MgNiO2 (space group P4/mmm) / r2SCAN+U, quasi-harmonic to first order / mean linear thermal expansivity α (r2SCAN+U, T = 300 K): 10.1 ppm/K / mean linear thermal expansion coefficient from 300 to 1000 K calculated with r2SCAN+U: 12.0 ppm/K / Grüneisen γ (r²SCAN+U, 300 K): 1.60 / thermal pressure coefficient (∂P/∂T)_V at 300 K (r2SCAN+U): 5.53 MPa/K